Calculations on KNa2Au3Sb2 [R-3m] with DFT-r2SCAN yield a magnetic moment of 0.00 μB per formula unit.
With MS-PBEl, we obtain for Rh4CoAl5 [P4/mmm] a total magnetic moment of 0.49 μB/formula unit.
Calculations on GaPt3 [I4/mmm, no. 139] with DFT-r2SCAN yield a total spin moment of 0.00 μB/formula unit.
With DFT-r2SCAN, we obtain for HfNi2Si [P63/mmc, no. 194] (remark: the magnetic order is undecided) a magnetic moment per formula unit of 0.2 μB.
Calculations on MgCa3O4 [Cmmm, no. 65] with r²SCAN0 yield a total magnetic moment per formula unit of 0.00 μB.
Calculations on Np2AsH2S [P-3m1, no. 164] with DFT-r2SCAN yield a magnetic moment of 0.00 μB/formula unit.
Calculations on CdMn [Pm-3m, no. 221] with DFT-PBE (remark: not the ground state) yield a magnetic moment per formula unit of 3.71 μB.
Calculations on Ni3PdCo [Imm2, no. 44] with BEEF-vdW (remark: another spin order may be lower) yield a total spin moment per formula unit of 4.00 μB.
With MVS, we obtain for low-temperature chromium triiodide a net moment per formula unit of 3.00 μB.
Calculations on In2Zr6P3Se6 [P63/m] with DFT-r2SCAN yield a magnetic moment per formula unit of 0.00 μB.
Calculations on Rh2Ga2Ge [P-3m1] with DFT-r2SCAN yield a total magnetic moment of 0.00 μB/formula unit.
Calculations on ReEuC4 [Pbam, no. 55] with PBE+U yield a magnetic moment of 0.00 μB/formula unit.
With r²SCAN+rVV10, we obtain for Mg2(BO3)(OH) [Pnma] a net magnetic moment of 0.00 μB/formula unit.
With DFT-r2SCAN, we obtain for Nb4Sn3 [I4/mmm] a magnetic moment of 0.00 μB/formula unit.
With r²SCAN+U, we obtain for TiPbRb4O6 [C2/m, no. 12] a total spin moment of 0.00 μB/formula unit.
Calculations on In4HgMg15 [P4/mmm, no. 123] with DFT-r2SCAN yield a net magnetic moment of 0.00 μB per formula unit.
With DFT-r2SCAN, we obtain for Ru3Na5O10 [C2/m, no. 12] a total magnetization per formula unit of 0.00 μ_B.
With DFT-HSE06, we obtain for CaBa2TeO6 [Fm-3m, no. 225] a magnetic moment of 0.00 μB/formula unit.
With r²SCAN+rVV10, we obtain for LaSbAs [Cmce, no. 64] a total spin moment per formula unit of 0.00 μB.
Calculations on SrCuV2F11 [I4/m] with DFT-r2SCAN (remark: another spin order may be lower) yield a magnetic moment of 2.51 μB/formula unit.
With DFT-PBEsol, we obtain for C15 Ir2Nd (remark: other calculations of this phase find no net moment) a magnetic moment per formula unit of 2.96 μB.
Calculations on Mn3La4LiO12 [P-1, no. 2] with r²SCAN+U yield a total magnetic moment of 10.0 μB per formula unit.
Calculations on Pd7PmH2 [Fm-3m, no. 225] with DFT-r2SCAN (remark: 4f moments left out) yield a net magnetic moment of 0.00 μB per formula unit.
Calculations on Li2Ba4Cd3As6 [Cmcm] with DFT-r2SCAN yield a magnetic moment per formula unit of 0.00 μB.